Simulation summary

r2SCAN meta-GGA run on orthorhombic BaFeN2 (Cmce) finished: net magnetic moment = 0.00 μB/formula unit
GGA-PBEsol run on tetragonal TiTaN (P4/nmm) finished: total spin moment = 0.00 μB/formula unit
r²SCAN+rVV10 run on orthorhombic K3InSn (Cmc21) finished: net moment per formula unit = 0.00 μB
HSE06 hybrid DFT run on gamma-Si3N4 (Fd-3m) finished: net moment = 0.00 μB/formula unit
PBE+U run on trigonal Cs4V5O12 (P-3m1) (remark: another spin order may be lower) finished: net magnetic moment = 5.00 μB per formula unit
vdW-DF-cx run on trigonal Si2O3ClF (P3) finished: magnetic moment = 0.00 μB per formula unit
r2SCAN meta-GGA run on orthorhombic V2IrPd (Pmmn) finished: magnetic moment = 0.00 μB per formula unit
r2SCAN meta-GGA run on Ba3Pt2Zn2As4 (C2/m) finished: total spin moment per formula unit = 0.00 μB
r²SCAN+rVV10 run on tetragonal K2Na2OBr2 (I4/mmm) finished: magnetic moment = 0.00 μB per formula unit
r2SCAN meta-GGA run on monoclinic MnPtS4 (P2/m) (remark: another spin order may be lower) finished: net moment = 3.01 μB/formula unit
r2SCAN meta-GGA run on orthorhombic Nb3C2 (Immm) finished: magnetic moment = 0.00 μB per formula unit
GGA-PBE run on BaAg2As2 (I4/mmm) finished: magnetic moment = 0.00 μB/formula unit
r2SCAN meta-GGA run on tetragonal V5S4 (I4/m) finished: net moment per formula unit = 0.00 μB
r²SCAN+U run on rhombohedral Cu2Au2TiO4 (R-3m) (remark: the magnetic order is undecided) finished: magnetic moment per formula unit = 0.00 μB
r2SCAN meta-GGA run on tetragonal BaSnP (P4/nmm) finished: net magnetic moment = 0.00 μB/formula unit
r²SCAN+rVV10 run on rhombohedral YO (R-3m) finished: total magnetic moment per formula unit = 0.00 μB
r²SCAN+rVV10 run on monoclinic In5AsSe6 (C2) finished: M_tot = 0.00 μB per formula unit
r²SCAN+rVV10 run on La2W2O9 (P-1) finished: net magnetic moment = 0.00 μB per formula unit
r²SCAN+rVV10 run on trigonal WSb2Se5 (P312) finished: M_tot = 0.00 μB per formula unit
r²SCAN+rVV10 run on cubic RaB6 (Pm-3m) finished: net magnetic moment = 0.00 μB per formula unit
r2SCAN meta-GGA run on Cs2OsCl6 (Fm-3m) finished: magnetic moment = 2.00 μB/formula unit
r²SCAN+rVV10 run on orthorhombic CeSI (Pbca) finished: total spin moment per formula unit = 1.00 μB
GGA-PBE run on tetragonal Na2Mn2PAs (P4mm) finished: magnetic moment = 0.00 μB per formula unit
GGA-PBE run on tetragonal La2Cr7Ni (I41md) finished: total magnetic moment per formula unit = 0.00 μ_B
r²SCAN+rVV10 run on rhombohedral Mn3O2Cl2 (R-3m) finished: total spin moment = 0.00 μB per formula unit
r²SCAN+D4 run on hexagonal Cd3SbTeSe3I (P63mc) finished: total magnetic moment per formula unit = 0.00 μB
LDA+U run on tetragonal Ca2NiN2 (I4/mmm) finished: total spin moment = 0.00 μB/formula unit
GGA-PBEsol run on tetragonal CsFeSb (P4/nmm) finished: total spin moment per formula unit = 0.00 μB
HSE06 hybrid DFT run on luzonite-type In3GaAs4 (P-43m) finished: magnetic moment per formula unit = 0.00 μB
r²SCAN+rVV10 run on tetragonal Zr4O5N2 (I4cm) finished: magnetic moment = 0.00 μB per formula unit
r2SCAN meta-GGA run on hexagonal YMn4Ni8 (P6/mmm) finished: total spin moment = 0.00 μB per formula unit
r²SCANh run on monoclinic Na2BaSr6Si2S7 (P21/m) finished: total magnetic moment = 0.00 μB per formula unit